Calculated properties

r²SCAN+rVV10 predicts that AsBiOSr4 in No. 107 has an elastic stiffness constant C11 of 92.7 GPa, an elastic stiffness constant C12 of 25.4 GPa, an elastic stiffness constant C13 of 23.2 GPa, an elastic stiffness constant C33 of 75.4 GPa, an elastic stiffness constant C44 of 27.6 GPa and an elastic stiffness constant C66 of 34.5 GPa. HSE06 hybrid DFT gives Mn13Al4Sb2Si2O28 in C2/m a maximum absolute site-projected moment within Mn spheres of 4.34 μ_B. r2SCAN meta-GGA gives Ca8Rh2Ge in Cm a product of resistivity and electron mean free path along the least favourable axis of 47.8 ×10⁻¹⁶ Ω m². r2SCAN meta-GGA predicts that a neutral Hg vacancy defect in ordered Mg0.5Hg0.5S in No. 160 (μ_Hg at the Hg-rich limit) has a net magnetic moment change Δμ of 0.0 μ_B. r2SCAN meta-GGA predicts that La2Mg16Pd in No. 160 has an enthalpy of formation of -0.1 eV per atom. r2SCAN meta-GGA gives amorphous Ti58Mo24W6Si12 alloy (at.%) (remark: a learned potential made the glass) a harmonic cV at 100 K of 0.211 J g⁻¹ K⁻¹, a harmonic cV at 150 K of 0.281 J g⁻¹ K⁻¹, a harmonic cV at 200 K of 0.318 J g⁻¹ K⁻¹, a harmonic cV at 250 K of 0.339 J g⁻¹ K⁻¹, a harmonic cV at room temperature of 0.351 J g⁻¹ K⁻¹ and a harmonic cV at 400 K of 0.364 J g⁻¹ K⁻¹. r²SCAN+D3(BJ) predicts that C7H5Br2NO2 in No. 2 (remark: doubtful) has an average electron effective mass of 5.62 m_e. r2SCAN meta-GGA gives AlGa8 in No. 139 a perceptual lightness L* of 97, a CIE a* of -1, a b* coordinate in CIELAB colour space of -1 and a C* value in CIELAB color space of 1. r2SCAN meta-GGA gives Li6O7Sn2 in No. 2 a ΔE_hull of 11 meV/atom, a cohesive energy of 4.43 eV per atom, a D_calc of 4.23 g/cc and a formation energy E_f calculated with spin–orbit coupling (SOC) of -2.037 eV per atom. r2SCAN meta-GGA predicts that CoIrScZr in No. 216 has an enthalpy of formation of -0.7 eV per atom. rVV10 predicts that HfPt2S3Se3 in No. 156 has a VRH shear modulus G of 30.46 GPa, a Hill-averaged Young's modulus of 75.09 GPa, a C11 of 152.3 GPa, a C12 of 40.88 GPa and a C13 of 22.79 GPa. r2SCAN meta-GGA gives Ir2PdSc4 in No. 166 a density of states at the Fermi energy including spin-orbit interaction of 0.56 per eV per atom.